[HSEsol] Rb2Te5 (C2/m, no. 12): unit cell volume (14 atoms) = 535.6 Å³
[LDA] In2SeI4 (I4/mmm, no. 139): unit cell volume = 499.1 Å³, number of atoms in the cell = 14
[GFN1-xTB (tight binding)] Pb3ZnSe2Te2 (R-3m, no. 166): unit cell volume (hexagonal axes, Z = 3) = 646.6 Å³
[PET-OMat-S+D3(BJ) (machine-learned potential)] Ag2P2Te3S3 (Cm, no. 8): unit cell volume = 475.1 Å³, number of atoms in the cell = 20